Computed values

C4 Ge1 Pb1 Si4 Sn2 in Cm, no. 8 by DFT-PBEsol -> unit-cell volume (Z = 2) 406.4 Å³
As1 Bi1 Ca2 O6 in Cmc2_1, no. 36 by DFT-r2SCAN -> unit-cell volume 587.2 Å³, number of formula units Z 4, volume per atom 14.68 Å³
Cd4 Mg1 O5 in I4/m, no. 87 by DFT-HSE06 -> unit-cell volume 249.4 Å³, number of atoms in the cell 20, volume per atom 12.47 Å³
As2 In1 W17 in P4/nmm, no. 129 by DFT-r2SCAN -> unit-cell volume (40 atoms) 678.8 Å³
MgZnO2 in Cm by MACE-MPA-0 (machine-learned potential) -> unit-cell volume 196.4 Å³, number of formula units Z 4, volume per atom 12.28 Å³
Cd3 S1 Se1 Te1 in P3m1, no. 156 by DFT-PBEsol -> unit-cell volume (6 atoms) 172.2 Å³
ferrosoferric oxide in Imma, no. 74 by r2SCAN+U -> unit-cell volume 300.7 Å³, number of formula units Z 4, volume per atom 10.74 Å³
MgSc2HfO6 in R3 by AM05 -> unit-cell volume (hexagonal axes) 346.9 Å³, number of formula units Z 3, volume per atom 11.56 Å³
SrRuO3 in I4/mcm by DFT-r2SCAN -> unit-cell volume 242.6 Å³, number of atoms in the cell 20, volume per atom 12.13 Å³
CdGaAlTe4 in I-4 by HSE06+D3 -> unit-cell volume 427.8 Å³, number of atoms in the cell 14, volume per atom 30.56 Å³
Bi2SbS3 in P-3m1 by DFT-r2SCAN -> unit-cell volume 145.7 Å³, number of formula units Z 1
Mg3CdZn2O6 in P3m1 by PET-OMat-S+D3(BJ) (machine-learned potential) -> unit-cell volume 122.2 Å³, number of atoms in the cell 12
Ca1 Ga4 Mg8 in I4/mmm, no. 139 by DFT-r2SCAN -> unit-cell volume (26 atoms) 543.4 Å³, volume per atom 20.90 Å³
Ga3As2Sb in Imm2 by PET-OMat-S (machine-learned potential) -> unit-cell volume 309.4 Å³, number of formula units Z 2
Ag1 Lu1 O12 Ta4 in P-1, no. 2 by PET-MAD-S 1.6 (machine-learned potential) -> unit-cell volume (Z = 1) 243.3 Å³, volume per atom 13.52 Å³
La3Si2 in P4/mbm by r2SCAN+D4 -> unit-cell volume 280.0 Å³, number of atoms in the cell 10